First-principles data

- W₂Ti₂CuAl₃ in P4mm: rMS-RPBEl calculated band gap 0.00 eV
- WMo₂CrC₄ in Cm: HSE06 hybrid DFT calculated band gap 0.00 eV
- YPt10Bi in Pmmm: HSE06 hybrid DFT calculated band gap 0.00 eV
- Nb₄CoAs in P4/mcc, (101) surface plane, thickness t = 3.9 Å: vdW-DF-C09 calculated band gap 0.00 eV
- ZrPdZn in Immm: r2SCAN meta-GGA calculated band gap 0.00 eV
- Sb2O(SO4)2 in P41212: HSE06 hybrid DFT calculated band gap 5.68 eV
- Ca₃In₂O₆ in I4/mmm: HSE06 hybrid DFT calculated band gap 2.37 eV
- AlB₂N₃ in Imm2, under 5 GPa: DD-r2SCANH calculated band gap 5.21 eV